First-principles data

With r²SCAN, we obtain for the barium iridium tin boride Ba2Ir2Sn2B (space group C2/m) a mean Bader basin volume (Ba) of 28.0 Å³, a mean Bader basin volume (Ir) of 28.7 Å³, a mean Bader basin volume (Sn) of 29.5 Å³ and a mean Bader basin volume (B) of 11.2 Å³.
With r²SCAN, we obtain for the Zr-Ir-Pd-Zn compound ZrIrPdZn (space group F-43m) a mean Bader basin volume (Zr) of 12.2 Å³, a mean Bader basin volume (Ir) of 22.0 Å³, a mean Bader basin volume (Pd) of 17.8 Å³ and a mean Bader basin volume (Zn) of 12.1 Å³.
Calculations on the zirconium gold oxide Zr2AuO (space group Cmcm) with r²SCAN yield a mean Bader basin volume (Zr) of 14.9 Å³, a mean Bader basin volume (Au) of 23.6 Å³ and a mean Bader basin volume (O) of 10.6 Å³.
Calculations on the lanthanum iridium silicide La2Ir3Si (space group R-3m) with r²SCAN yield a mean Bader basin volume (La) of 18.6 Å³, a mean Bader basin volume (Ir) of 20.6 Å³ and a mean Bader basin volume (Si) of 13.4 Å³.
Calculations on TlSnS3 (space group P-1) with r2SCAN+rVV10 yield a mean Bader basin volume (Tl) of 30.5 Å³, a mean Bader basin volume (Sn) of 16.2 Å³ and a mean Bader basin volume (S) of 27.7 Å³.
With r²SCAN, we obtain for the hafnium iron antimonide Hf10FeSb5 (space group I422) a mean Bader basin volume (Hf) of 17.3 Å³, a mean Bader basin volume (Fe) of 19.0 Å³ and a mean Bader basin volume (Sb) of 28.4 Å³.
Calculations on the manganese chloride MnCl2 (space group P-3m1) with r2SCAN+U+rVV10 yield a mean Bader basin volume (Mn) of 11.2 Å³ and a mean Bader basin volume (Cl) of 28.6 Å³.
With r²SCAN, we obtain for the lanthanum zinc carbide La6Zn2C (space group P21/c) a mean Bader basin volume (La) of 30.1 Å³, a mean Bader basin volume (Zn) of 34.8 Å³ and a mean Bader basin volume (C) of 17.3 Å³.
Calculations on the Sr-Cu-Au-Sn compound Sr2Cu3AuSn4 (space group P-4m2) with r²SCAN yield a mean Bader basin volume (Sr) of 19.6 Å³, a mean Bader basin volume (Cu) of 18.6 Å³, a mean Bader basin volume (Au) of 26.5 Å³ and a mean Bader basin volume (Sn) of 26.6 Å³.
Calculations on K3Ta3O6(BO3)2 (space group P-62m) with r²SCAN yield a mean Bader basin volume (K) of 17.9 Å³, a mean Bader basin volume (Ta) of 8.9 Å³, a mean Bader basin volume (B) of 1.8 Å³ and a mean Bader basin volume (O) of 14.8 Å³.
With r²SCAN, we obtain for the Sc-Mg compound ScMg5 (space group C2/m) a mean Bader basin volume (Sc) of 18.9 Å³ and a mean Bader basin volume (Mg) of 23.6 Å³.
Calculations on Ba3Ca2(PO4)3F (space group P63/m) with r²SCAN yield a mean Bader basin volume (Ba) of 23.6 Å³, a mean Bader basin volume (Ca) of 12.8 Å³, a mean Bader basin volume (P) of 2.8 Å³, a mean Bader basin volume (O) of 15.8 Å³ and a mean Bader basin volume (F) of 17.8 Å³.
Calculations on the barium cobalt titanium oxide Ba2CoTiO6 (space group C2/m) with r2SCAN+U yield a mean Bader basin volume (Ba) of 21.8 Å³, a mean Bader basin volume (Co) of 7.0 Å³, a mean Bader basin volume (Ti) of 6.8 Å³ and a mean Bader basin volume (O) of 12.7 Å³.
Calculations on K2InSn2Cl7 (space group Imm2) with r2SCAN+rVV10 yield a mean Bader basin volume (K) of 21.6 Å³, a mean Bader basin volume (In) of 36.2 Å³, a mean Bader basin volume (Sn) of 23.9 Å³ and a mean Bader basin volume (Cl) of 35.6 Å³.
Calculations on the Sm-Co-Ga compound Sm2Co5Ga2 (space group R-3m) with r²SCAN yield a mean Bader basin volume (Sm) of 17.6 Å³, a mean Bader basin volume (Co) of 14.8 Å³ and a mean Bader basin volume (Ga) of 14.6 Å³.
With r²SCAN, we obtain for TiNbSi2As2 (space group P4mm) a mean Bader basin volume (Ti) of 9.8 Å³, a mean Bader basin volume (Nb) of 13.6 Å³, a mean Bader basin volume (Si) of 15.9 Å³ and a mean Bader basin volume (As) of 20.1 Å³.
With r²SCAN, we obtain for the V-Fe-Rh compound VFeRh14 (space group P4/mmm) a mean Bader basin volume (V) of 9.1 Å³, a mean Bader basin volume (Fe) of 9.8 Å³ and a mean Bader basin volume (Rh) of 14.2 Å³.
Calculations on MgHf6Rh5 (space group Immm) with r²SCAN yield a mean Bader basin volume (Mg) of 5.5 Å³, a mean Bader basin volume (Hf) of 14.6 Å³ and a mean Bader basin volume (Rh) of 24.0 Å³.
Calculations on the Cu-Au-Zn compound CuAu2Zn (space group I-4m2) with r²SCAN yield a mean Bader basin volume (Cu) of 11.7 Å³, a mean Bader basin volume (Au) of 18.8 Å³ and a mean Bader basin volume (Zn) of 11.4 Å³.
With r²SCAN, we obtain for the Zr-Pd-In compound Zr3Pd4In2 (space group P-3m1) a mean Bader basin volume (Zr) of 14.8 Å³, a mean Bader basin volume (Pd) of 20.6 Å³ and a mean Bader basin volume (In) of 19.1 Å³.
Calculations on NpZn3P3 (space group P63/mmc) with r²SCAN yield a mean Bader basin volume (Np) of 20.6 Å³, a mean Bader basin volume (Zn) of 14.4 Å³ and a mean Bader basin volume (P) of 24.4 Å³.
Calculations on the Rh-Pd-Pt compound Rh8PdPt2 (space group C2/m) with r²SCAN yield a mean Bader basin volume (Rh) of 13.7 Å³, a mean Bader basin volume (Pd) of 14.0 Å³ and a mean Bader basin volume (Pt) of 15.6 Å³.
With r²SCAN, we obtain for the Ru-Ir-Ga compound RuIrGa2 (space group Fm-3m) a mean Bader basin volume (Ru) of 15.7 Å³, a mean Bader basin volume (Ir) of 18.5 Å³ and a mean Bader basin volume (Ga) of 10.1 Å³.
With r2SCAN+rVV10, we obtain for the cesium strontium mercury iodide CsSrHgI5 (space group C2/c) a mean Bader basin volume (Cs) of 41.5 Å³, a mean Bader basin volume (Sr) of 20.7 Å³, a mean Bader basin volume (Hg) of 28.4 Å³ and a mean Bader basin volume (I) of 56.3 Å³.